DFT results

| crystal | space group | method | result |
|---|---|---|---|
| KLi6UO6 | #166 | DFT-HSE06 | calculated least direct gap 4.14 eV |
| Sr2InSnN | P21/m | DFT-HSE06 | calculated least direct gap 0.96 eV; calculated band gap with spin-orbit coupling 0.16 eV; calculated least direct gap with spin-orbit coupling 0.96 eV |
| BaAmO3 | Imma | DFT-r2SCAN | calculated least direct gap 0.43 eV; calculated band gap with spin-orbit coupling 0.27 eV |
| TlHgGaF6 | #149 | DFT-HSE06 | calculated least direct gap 4.16 eV; calculated band gap with spin-orbit coupling 3.87 eV; calculated least direct gap with spin-orbit coupling 4.14 eV |
| SrCr2(P2O7)2 | #2 | DFT-HSE06 | calculated least direct gap 4.68 eV |
| K2TlNpO6 | #225 | DFT-HSE06 | calculated least direct gap 2.62 eV; calculated band gap with spin-orbit coupling 2.30 eV; calculated least direct gap with spin-orbit coupling 2.30 eV |
| Na2AgIrF8 | #10 | DFT-HSE06 | calculated least direct gap 1.84 eV |
| Sr2AgNpO6 | #12 | DFT-r2SCAN | calculated least direct gap 0.85 eV; calculated band gap with spin-orbit coupling 0.33 eV |